{"formula": "(O2)PbF5", "sg": "#2", "xc": "r2SCAN+rVV10", "mean atoms-in-molecules (AIM) basin volume for Pb [Å³]": 12.9, "mean atoms-in-molecules (AIM) basin volume for O [Å³]": 11.7, "mean atoms-in-molecules (AIM) basin volume for F [Å³]": 15.6}
{"formula": "MgAg14Au", "sg": "#38", "xc": "r²SCAN", "mean atoms-in-molecules (AIM) basin volume for Mg [Å³]": 6.2, "mean atoms-in-molecules (AIM) basin volume for Ag [Å³]": 17.8, "mean atoms-in-molecules (AIM) basin volume for Au [Å³]": 22.2}
{"formula": "ErSeF", "sg": "#62", "xc": "r²SCAN", "mean atoms-in-molecules (AIM) basin volume for Er [Å³]": 14.3, "mean atoms-in-molecules (AIM) basin volume for Se [Å³]": 34.6, "mean atoms-in-molecules (AIM) basin volume for F [Å³]": 12.8}
{"formula": "Ti3NiPt2GaAl2", "sg": "#38", "xc": "r²SCAN", "mean atoms-in-molecules (AIM) basin volume for Ti [Å³]": 10.2, "mean atoms-in-molecules (AIM) basin volume for Ni [Å³]": 20.8, "mean atoms-in-molecules (AIM) basin volume for Pt [Å³]": 25.8, "mean atoms-in-molecules (AIM) basin volume for Ga [Å³]": 15.1, "mean atoms-in-molecules (AIM) basin volume for Al [Å³]": 8.3}
{"formula": "Ra2PuO2(PO4)2", "sg": "#12", "xc": "r2SCAN+U", "mean atoms-in-molecules (AIM) basin volume for Ra [Å³]": 28.8, "mean atoms-in-molecules (AIM) basin volume for Pu [Å³]": 14.5, "mean atoms-in-molecules (AIM) basin volume for P [Å³]": 2.9, "mean atoms-in-molecules (AIM) basin volume for O [Å³]": 16.6}
{"formula": "K3In(AsO4)2", "sg": "#12", "xc": "r²SCAN", "mean atoms-in-molecules (AIM) basin volume for K [Å³]": 18.9, "mean atoms-in-molecules (AIM) basin volume for In [Å³]": 11.7, "mean atoms-in-molecules (AIM) basin volume for As [Å³]": 7.7, "mean atoms-in-molecules (AIM) basin volume for O [Å³]": 16.2}
{"formula": "MgCuAu3", "sg": "#15", "xc": "r²SCAN", "mean atoms-in-molecules (AIM) basin volume for Mg [Å³]": 5.3, "mean atoms-in-molecules (AIM) basin volume for Cu [Å³]": 12.5, "mean atoms-in-molecules (AIM) basin volume for Au [Å³]": 21.0}
{"formula": "MoRh2Al8", "sg": "#71", "xc": "r²SCAN", "mean atoms-in-molecules (AIM) basin volume for Mo [Å³]": 26.8, "mean atoms-in-molecules (AIM) basin volume for Rh [Å³]": 32.6, "mean atoms-in-molecules (AIM) basin volume for Al [Å³]": 9.2}
{"formula": "CaRu2CP", "sg": "#63", "xc": "r²SCAN", "mean atoms-in-molecules (AIM) basin volume for Ca [Å³]": 12.0, "mean atoms-in-molecules (AIM) basin volume for Ru [Å³]": 16.2, "mean atoms-in-molecules (AIM) basin volume for C [Å³]": 12.7, "mean atoms-in-molecules (AIM) basin volume for P [Å³]": 16.2}
{"formula": "AgCu3S2", "sg": "#72", "xc": "r²SCAN", "mean atoms-in-molecules (AIM) basin volume for Ag [Å³]": 19.2, "mean atoms-in-molecules (AIM) basin volume for Cu [Å³]": 17.2, "mean atoms-in-molecules (AIM) basin volume for S [Å³]": 21.5}
{"formula": "Cs2Sb3O(PO4)3", "sg": "#2", "xc": "r²SCAN", "mean atoms-in-molecules (AIM) basin volume for Cs [Å³]": 36.9, "mean atoms-in-molecules (AIM) basin volume for Sb [Å³]": 21.5, "mean atoms-in-molecules (AIM) basin volume for P [Å³]": 2.9, "mean atoms-in-molecules (AIM) basin volume for O [Å³]": 16.5}
{"formula": "SrLa5Sb6", "sg": "#12", "xc": "r2SCAN+rVV10", "mean atoms-in-molecules (AIM) basin volume for Sr [Å³]": 20.6, "mean atoms-in-molecules (AIM) basin volume for La [Å³]": 24.6, "mean atoms-in-molecules (AIM) basin volume for Sb [Å³]": 46.5}
{"formula": "Y6Co2Zn", "sg": "#71", "xc": "r²SCAN", "mean atoms-in-molecules (AIM) basin volume for Y [Å³]": 22.0, "mean atoms-in-molecules (AIM) basin volume for Co [Å³]": 26.8, "mean atoms-in-molecules (AIM) basin volume for Zn [Å³]": 38.0}
{"formula": "LaCm3O4Br4", "sg": "#38", "xc": "r2SCAN+rVV10", "mean atoms-in-molecules (AIM) basin volume for La [Å³]": 19.0, "mean Bader volume per curium atom [Å³]": 18.1, "mean atoms-in-molecules (AIM) basin volume for O [Å³]": 12.1, "mean atoms-in-molecules (AIM) basin volume for Br [Å³]": 31.0}
{"formula": "BaRu3O9", "sg": "#11", "xc": "r²SCAN", "mean atoms-in-molecules (AIM) basin volume for Ba [Å³]": 21.7, "mean atoms-in-molecules (AIM) basin volume for Ru [Å³]": 9.9, "mean atoms-in-molecules (AIM) basin volume for O [Å³]": 12.7}
{"formula": "Pt3AuAs8", "sg": "#148", "xc": "r²SCAN", "mean atoms-in-molecules (AIM) basin volume for Pt [Å³]": 19.6, "mean atoms-in-molecules (AIM) basin volume for Au [Å³]": 20.1, "mean atoms-in-molecules (AIM) basin volume for As [Å³]": 18.1}
{"formula": "Sr6Ir(CN2)2N3", "sg": "#18", "xc": "r²SCAN", "mean atoms-in-molecules (AIM) basin volume for Sr [Å³]": 18.3, "mean atoms-in-molecules (AIM) basin volume for Ir [Å³]": 29.0, "mean atoms-in-molecules (AIM) basin volume for C [Å³]": 6.3, "mean atoms-in-molecules (AIM) basin volume for N [Å³]": 18.6}
{"formula": "Ba4AuP2", "sg": "#74", "xc": "r2SCAN+rVV10", "mean atoms-in-molecules (AIM) basin volume for Ba [Å³]": 36.0, "mean atoms-in-molecules (AIM) basin volume for Au [Å³]": 47.2, "mean atoms-in-molecules (AIM) basin volume for P [Å³]": 43.7}
{"formula": "BaMg2V2O8", "sg": "#142", "xc": "r²SCAN", "mean atoms-in-molecules (AIM) basin volume for Ba [Å³]": 22.7, "mean atoms-in-molecules (AIM) basin volume for Mg [Å³]": 4.7, "mean atoms-in-molecules (AIM) basin volume for V [Å³]": 7.3, "mean atoms-in-molecules (AIM) basin volume for O [Å³]": 14.5}
{"formula": "palladium(II) bromide", "sg": "#15", "xc": "r2SCAN+rVV10", "mean atoms-in-molecules (AIM) basin volume for Pd [Å³]": 19.3, "mean atoms-in-molecules (AIM) basin volume for Br [Å³]": 30.5}
{"formula": "CaI2·4H2O", "sg": "P21/c", "xc": "r2SCAN+rVV10", "mean atoms-in-molecules (AIM) basin volume for Ca [Å³]": 12.8, "mean atoms-in-molecules (AIM) basin volume for O [Å³]": 20.6, "mean atoms-in-molecules (AIM) basin volume for H [Å³]": 2.6, "mean atoms-in-molecules (AIM) basin volume for I [Å³]": 54.4}
{"formula": "Sc6Mg5Ge", "sg": "Cmmm", "xc": "r²SCAN", "mean atoms-in-molecules (AIM) basin volume for Sc [Å³]": 17.0, "mean atoms-in-molecules (AIM) basin volume for Mg [Å³]": 22.7, "mean atoms-in-molecules (AIM) basin volume for Ge [Å³]": 38.2}
{"formula": "RbCeCdSe3", "sg": "Cmcm", "xc": "r2SCAN+rVV10", "mean atoms-in-molecules (AIM) basin volume for Rb [Å³]": 29.0, "mean atoms-in-molecules (AIM) basin volume for Ce [Å³]": 21.2, "mean atoms-in-molecules (AIM) basin volume for Cd [Å³]": 20.5, "mean atoms-in-molecules (AIM) basin volume for Se [Å³]": 38.7}
{"formula": "Ba3Au2Zn3", "sg": "Cmcm", "xc": "r²SCAN", "mean atoms-in-molecules (AIM) basin volume for Ba [Å³]": 30.3, "mean atoms-in-molecules (AIM) basin volume for Au [Å³]": 33.8, "mean atoms-in-molecules (AIM) basin volume for Zn [Å³]": 27.0}
{"formula": "nickel metaphosphate", "sg": "#15", "xc": "r2SCAN+U", "mean atoms-in-molecules (AIM) basin volume for Ni [Å³]": 8.7, "mean atoms-in-molecules (AIM) basin volume for P [Å³]": 2.8, "mean atoms-in-molecules (AIM) basin volume for O [Å³]": 14.2}
{"formula": "Cs5S2I", "sg": "#140", "xc": "r2SCAN+rVV10", "mean atoms-in-molecules (AIM) basin volume for Cs [Å³]": 40.6, "mean atoms-in-molecules (AIM) basin volume for S [Å³]": 40.8, "mean atoms-in-molecules (AIM) basin volume for I [Å³]": 60.1}
{"formula": "RuPtP", "sg": "#62", "xc": "r²SCAN", "mean atoms-in-molecules (AIM) basin volume for Ru [Å³]": 14.6, "mean atoms-in-molecules (AIM) basin volume for Pt [Å³]": 17.7, "mean atoms-in-molecules (AIM) basin volume for P [Å³]": 11.3}
{"formula": "Pd2Cu2Ag2Au", "sg": "#12", "xc": "r²SCAN", "mean atoms-in-molecules (AIM) basin volume for Pd [Å³]": 15.9, "mean atoms-in-molecules (AIM) basin volume for Cu [Å³]": 11.9, "mean atoms-in-molecules (AIM) basin volume for Ag [Å³]": 15.4, "mean atoms-in-molecules (AIM) basin volume for Au [Å³]": 18.7}
{"formula": "MnSnVSe3", "sg": "Cmcm", "xc": "r²SCAN", "mean atoms-in-molecules (AIM) basin volume for Mn [Å³]": 13.3, "mean atoms-in-molecules (AIM) basin volume for Sn [Å³]": 28.2, "mean atoms-in-molecules (AIM) basin volume for V [Å³]": 11.0, "mean atoms-in-molecules (AIM) basin volume for Se [Å³]": 28.7}
{"formula": "K2UBr5", "sg": "#62", "xc": "r2SCAN+U", "mean atoms-in-molecules (AIM) basin volume for K [Å³]": 21.9, "mean atoms-in-molecules (AIM) basin volume for U [Å³]": 22.7, "mean atoms-in-molecules (AIM) basin volume for Br [Å³]": 39.4}
{"formula": "Y8Cu7MgO20", "sg": "P1", "xc": "r2SCAN+U", "mean atoms-in-molecules (AIM) basin volume for Y [Å³]": 12.5, "mean atoms-in-molecules (AIM) basin volume for Cu [Å³]": 11.4, "mean atoms-in-molecules (AIM) basin volume for Mg [Å³]": 5.0, "mean atoms-in-molecules (AIM) basin volume for O [Å³]": 14.3}
{"formula": "CaMoN3", "sg": "#12", "xc": "r²SCAN", "mean atoms-in-molecules (AIM) basin volume for Ca [Å³]": 13.1, "mean atoms-in-molecules (AIM) basin volume for Mo [Å³]": 11.3, "mean atoms-in-molecules (AIM) basin volume for N [Å³]": 15.2}